Simulation summary

Formula & Symmetry & Theory & Remark & Result \\
\hline
BaSrTi2O6 & P4mm & WC & - & unit cell volume 123.0 Å³; number of atoms in the cell 10 \\
SrP3 & C2/m & hybrid DFT (HSE06) & - & unit cell volume 358.9 Å³; number of formula units Z 4; volume per atom 22.43 Å³ \\
CrNbWN$_3$ (chromium niobium tungsten nitride) & P3m1, #156 & PET-OMat-S (machine-learned potential) & not the ground state & unit cell volume 60.68 Å³; number of formula units Z 1 \\
Ge$_8$SSe$_7$ & Cm, #8 & rev-vdW-DF2 & - & unit cell volume 745.5 Å³; number of atoms in the cell 32; volume per atom 23.30 Å³ \\
MgBe$_2$N$_2$ (magnesium beryllium nitride) & P$\bar{3}$m1, #164 & DFT (r2SCAN) & - & unit-cell volume (Z = 1) 37.85 Å³; volume per atom 7.570 Å³ \\
FrK$_2$H$_3$ (francium potassium hydride) & P$\bar{3}$m1, #164 & DFT (r2SCAN) & - & volume of the unit cell (6 atoms) 157.9 Å³ \\
Nb$_3$TaNi$_4$Sb$_4$O$_{24}$ & P2, #3 & r²SCAN+U & - & cell volume 407.5 Å³; number of formula units Z 1; volume per atom 11.32 Å³ \\
SrAg$_2$GeCl$_6$ & R3, #146 & r²SCAN+rVV10+SOC & - & volume of the conventional unit cell (hexagonal axes) 776.2 Å³; number of formula units Z 3 \\
SrZn2Sb2 & P-3m1 & DFT (PBE) & - & volume of the unit cell (5 atoms) 139.7 Å³ \\
GeAl$_2$O$_4$ & Fd$\bar{3}$m, #227 & DFT (PBEsol) & - & unit cell volume (Z = 8) 596.9 Å³ \\
Mg$_4$S$_2$SeTe & P$\bar{4}$m2, #115 & MS0 & - & unit-cell volume (8 atoms) 208.6 Å³; volume per atom 26.07 Å³ \\
Zr6AuBi2 & P-62m & r²SCAN+rVV10 & - & cell volume (9 atoms) 205.7 Å³ \\
TaWGe$_4$ (tantalum tungsten germanide) & Cmmm, #65 & DFT (PBEsol) & - & cell volume V 184.7 Å³; number of formula units Z 2 \\
NaGe$_2$ (sodium germanide) & P$\bar{3}$m1, #164 & PBE+D3(BJ) & - & volume of the conventional unit cell 68.89 Å³; number of formula units Z 1; volume per atom 22.96 Å³ \\
RbVOCl4 & C2 & rev-vdW-DF2 & - & volume of the conventional unit cell (Z = 2) 338.6 Å³; volume per atom 24.19 Å³ \\
CaLaInBr6 & P-6 & DFT (r2SCAN) & - & volume of the unit cell (9 atoms) 268.7 Å³; volume per atom 29.86 Å³ \\
Ni$_2$HfZrS$_6$ (nickel hafnium zirconium sulfide) & P312, #149 & r²SCAN+rVV10 & - & unit cell volume 186.1 Å³; number of formula units Z 1; volume per atom 18.61 Å³ \\
3C-SiC & F-43m & DFT (LDA) & - & conventional cell volume 80.59 Å³; number of atoms in the cell 8; volume per atom 10.07 Å³ \\
PbSiO3 & Pm-3m & r²SCAN+D3(BJ) & - & cell volume V 50.05 Å³; number of formula units Z 1 \\
AuF2 & Cmce & BEEF-vdW & doubtful: it relaxed to a cell whose proportions differ from the given one's by over 8% & unit-cell volume (Z = 4) 217.4 Å³; volume per atom 18.12 Å³ \\
Pt7In & Fm-3m & DFT (PBEsol) & - & cell volume V 494.6 Å³; number of formula units Z 4; volume per atom 15.46 Å³ \\
ZnGa2Se4 & Aem2 & DFT (PBEsol) & - & unit cell volume 661.8 Å³; number of atoms in the cell 28 \\
In$_3$P$_2$As & I$\bar{4}$m2, #119 & PET-OMat-S (machine-learned potential) & - & unit cell volume (Z = 2) 329.8 Å³ \\
WC-type tantalum(III) nitride & - & DFT (PBEsol) & - & conventional cell volume (Z = 1) 21.26 Å³ \\